Calculations on ordered K3.5Na0.5ZnO3 [P-1, no. 2] with r2SCAN yield a ΔE_f of -1.41 eV/atom.
Calculations on MgMnAlS4 [Imma] with r2SCAN yield a ΔE_f of -1.23 eV/atom.
With HSE06, we obtain for WYF6 [Fm-3m, no. 225] a ΔE_f of -2.86 eV/atom.
Calculations on ordered Ba0.8Sr0.2Au [P4/mmm, no. 123] with r2SCAN yield a ΔE_f of -0.76 eV/atom.
Calculations on Sr3AgMg8P8O32 [P-1, no. 2] with PBE0 yield a ΔE_f of -2.69 eV/atom.
Calculations on Ba5CaAg4 [C2/m] with r2SCAN yield a ΔE_f of -0.17 eV/atom.
Calculations on ordered GaTe0.5Se0.5 [P3m1, no. 156] (P3m1 chemical order, 33% hetero-pairs) with rev-vdW-DF2 yield a ΔE_f of -0.42 eV/atom.
With r²SCAN+U, we obtain for CoRb3O4 [Imm2, no. 44] a ΔE_f of -1.26 eV/atom.